Computed values

r2SCAN+rVV10 gives LuCu in Cmcm a spectral width of the hyperbolic region of 0.00 eV, a CIELAB chroma of 11, a L* of 83, a redness (a*) of -3, a CIE b* of 10 and a lowest of the three principal plasma energies of 3.94 eV. r²SCAN predicts that Li2O in P42/mnm (at 600 K) has a single-grain lattice thermal conductivity κl (a axis, 100 nm grain) of 7.0 W m⁻¹ K⁻¹, a lattice thermal conductivity κL of an individual 100 nm crystallite along the b axis of 7.0 W m⁻¹ K⁻¹ and a c-axis lattice thermal conductivity of a single 100 nm grain of 12 W m⁻¹ K⁻¹. r²SCAN gives Cu3Ag in Pmma a modulus of elasticity in shear of 43.7 GPa, an elastic modulus (E) of 119 GPa, a Poisson ratio (ν) of 0.36, a density of 9.58 g/cm3, a bulk modulus B of 142 GPa and an A^U of 1.6. r2SCAN shifted to the HSE06 gap predicts that Na4BiNp3S8 in R-3m has an ordinary-ray index of refraction at a wavelength of 589 nm of 2.74 and a c-axis refractive index at 589 nm of 2.52. GGA-PBEsol predicts that CaHfIr2Al in I-4m2 (remark: without LO-TO splitting) has a maximum zone-center phonon frequency (no LO-TO splitting) of 314 cm^-1. r2SCAN+rVV10 shifted to the HSE06 gap predicts that C10H10Br2Cl4N2O2U in C2/m has a refractive index at 589 nm for light polarized at 41° to a of 1.63, a nb(589 nm) of 1.80 and a 589 nm refractive index for polarization 29° off the c-axis of 1.94. r²SCAN gives Sc2MoAl3 in R-3m a real part of the dielectric function at 633 nm of 1.8 and an optical dielectric constant (imaginary part, 633 nm) of 18. r²SCAN gives ordered NiGe0.5Si0.5 in Pmn21 a plasma frequency ωp of 5.3 eV, a Fermi velocity vF (rms) of 0.72 ×10⁶ m/s, a logarithmic moment ωln of the Eliashberg function of 20 meV, a coupling-weighted RMS phonon energy of 24 meV, an EPC constant λ × second moment of the phonon energy ⟨ω²⟩ of 140 meV² and a λ-weighted median phonon energy of 20 meV. r²SCAN predicts that MgPtO3 in R-3 has a modulus of elasticity in shear of 75 GPa and an elastic modulus (E) of 198 GPa. TASK gives a sheet of InSbS3 in C2/m (1 layer) a calculated bandgap of 2.0 eV. r2SCAN with HSE06 band edges gives a crystalline Pt3Nb gate on a-Al2O3 (remark: a learned potential made the glass; doubtful) a barrier height ΦBp of 3.607 eV. HSE predicts that Cs2Ac2NpS6 in C2/m has a calculated bandgap of 2.8 eV. HSE06 + SOC gives BaCu2GeSeS3 in P1 a Seebeck coefficient along the maximum-conductivity direction at zero doping and T = 900 K of -195 μV K⁻¹, an intrinsic S at T = 900 K along the principal axis with the second-largest σ of -46 μV K⁻¹ and an undoped Seebeck coefficient along the third-best conducting direction at 900 K of -335 μV K⁻¹. OFR2 predicts that ordered Mg0.5Zn0.5S in I-42d has an atomic volume of 21 Å³ per atom. r²SCAN gives Y2ZrRhPt2Zn3 in Amm2 a bulk modulus K of 119 GPa. r2SCAN + SOC predicts that KLiZnP2O7 in Pmc21 has a bandgap (r2SCAN, SOC included) of 5.11 eV. r²SCAN predicts that Ca2Ag3In2 in C2/m has an elastic tensor component C11 of 61.6 GPa, an elastic tensor component C12 of 52.9 GPa, an elastic tensor component C13 of 28.9 GPa, an elastic tensor component C22 of 61.1 GPa, an elastic tensor component C23 of 50.2 GPa and an elastic tensor component C33 of 93.2 GPa. r²SCAN gives Al10Si2O19 in Pm (remark: without LO-TO splitting) a maximum zone-center phonon frequency (no LO-TO splitting) of 1239 cm^-1. r²SCAN gives YNiRuP2 in I-4m2 a P 3p orbital occupancy per atom of 3.5 and a band center ε_3p − EF of occupied P states of -5.43 eV. r²SCAN predicts that NaEuIrH6 in F-43m has a Eu 5d orbital occupancy per atom of 1.4, an occupied Eu 5d band center relative to the valence band maximum of -5.14 eV, a Eu 4f orbital occupancy per atom of 6.9, an occupied Eu 4f band center relative to the valence band maximum of -0.05 eV, an Ir 5d orbital occupancy per atom of 8.0 and an occupied Ir 5d band center relative to the valence band maximum of -4.53 eV. r²SCAN gives La2Cu2AsO2Se in P4mm an elastic tensor component C11 of 159 GPa, an elastic tensor component C12 of 54.1 GPa, an elastic tensor component C13 of 54.5 GPa, an elastic tensor component C33 of 97.0 GPa, an elastic tensor component C44 of 39.7 GPa and an elastic tensor component C66 of 50.1 GPa. r²SCAN gives TiP4 in C2/c a plasma energy ħω_p of 2.02 eV, an rms band velocity at the Fermi level of 2.84 ×10⁵ m/s, a ρλ of 37.2 ×10⁻¹⁶ Ω m², a ħω_p,min of 1.19 eV, a Drude plasma energy (maximum over directions) of 2.78 eV and a ρλ product along the best axis of 22.0 ×10⁻¹⁶ Ω m². r²SCAN gives Va_C⁰ in a sheet of CoC4N2H4Cl2 (supercell of 26 atoms) a vertical distance between the top and bottom atoms of 4.386 Å and a largest displacement magnitude among host-lattice atoms of 1.062 Å. a dielectric-dependent hybrid + SOC predicts that LaAlO3/NaTaO3 on LaAlO3(001) has a VBO (first layer − the second layer) of 0.281 eV, a calculated Eg(first layer) of 5.680 eV and a calculated Eg(second layer) of 4.474 eV. r²SCAN gives Be4WO7 in F-43m a ΔEf of -2.7 eV/atom. As measured, HgSe (F-43m) has a formation enthalpy of -59.5 kJ/mol (298 K). RPA@r2SCAN gives zinc-blende HgSe in F-43m a ΔEf of -0.2 eV/atom. r²SCAN predicts that LuMn2Ge2 in I4/mmm has a Lu 5d orbital occupancy per atom of 2.2, a band center ε_5d − EF of occupied Lu states of -2.93 eV, a Lu 4f orbital occupancy per atom of 14, a band center ε_4f − EF of occupied Lu states of -5.30 eV, a Mn 3d orbital occupancy per atom of 5.7 and a band center ε_3d − EF of occupied Mn states of -2.79 eV. r2SCAN+rVV10 predicts that Fm-3m SrF2(111) on Fm-3m K2PtCl6(111) has a separation work of 0.369 J m⁻², a minimum distance across the interface d_min of 2.54 Å and an interface dipole of 0.187 eV. r2SCAN+U+rVV10 gives Tl2MnI2Br4 in C2/m an average Bader volume of Tl of 32.8 Å³, an average Bader volume of Mn of 11.0 Å³, an average Bader volume of I of 40.5 Å³ and an average Bader volume of Br of 32.5 Å³. HSE06 + SOC gives p-type conduction in Ba3Sc2TeO9 in P63mc a largest ratio of power factor to scattering time at room temperature of 11 ×10¹⁰ W/(m K² s), a largest ratio of power factor to scattering time at 600 K of 26 ×10¹⁰ W/(m K² s) and a largest ratio of power factor to scattering time at 900 K of 34 ×10¹⁰ W/(m K² s). r2SCAN with HSE06 band edges predicts that Zn_i in cation-ordered wurtzite Zn3WN4 (equilibrated with the crystal's decomposition phases) (remark: further charges may be stable) has a ΔEf(q = +2) with the Fermi energy at the VBM of -0.76 eV, a ΔEf(q = +1) with the Fermi energy at the VBM of 1.91 eV and a ΔEf(q = 0) with the Fermi energy at the VBM of 4.62 eV. HISS gives BaNbSbO6 in Cm an isotropic aggregate VS of 2.909 km s⁻¹ and an elastic-constant Debye temperature TD of 386.6 K.